formula & symmetry & method & remark & result \\
\hline
BiSrF$_{5}$ & C2/c, no. 15 & DFT (PBEsol) & without LO-TO splitting & highest Γ-point phonon frequency 419 1/cm \\
Pt$_{2}$V$_{3}$Ti$_{3}$ & Pmm2, no. 25 & r2SCAN meta-GGA & - & density of states at the Fermi level 0.54 per eV per atom \\
MnCuFr$_{2}$Cl$_{6}$ & I4/mmm, no. 139 & r2SCAN+U+rVV10 & - & hole effective mass in the ab plane 1.7 m₀; hole effective mass along c 0.52 m₀ \\
RhCo$_{3}$Ru & R3m, no. 160 & PBEsol+DMFT & - & largest local d moment surviving at long times in the paramagnet 0.838 Bohr magnetons; highest instantaneous on-site magnetic moment of the d electrons 1.649 Bohr magnetons; mass enhancement m*/m 2.025 \\